Simulation summary

Within r2SCAN+rVV10, AgBrF5 (P-1) is found to have a VB1–VB2 splitting in the spin channel of the VBM of 0.07 eV. rhombohedral K$_6$NpO$_6$ (R$\bar{3}$, rhombohedral) was studied in r²SCAN, where its VB1–VB2 splitting in the spin channel of the VBM equals 0.97 eV and its depth of the opposite-spin valence-band top below the VBM equals 0.91 eV. monoclinic MnGa$_2$Br$_8$ (C2/m, monoclinic) was studied in r2SCAN+U+rVV10, where its VB1–VB2 splitting in the spin channel of the VBM equals 0.06 eV. monoclinic CsNaRuBr$_6$ (C2, monoclinic) was studied in r2SCAN+rVV10, where its VB1–VB2 splitting in the spin channel of the VBM equals 0.51 eV.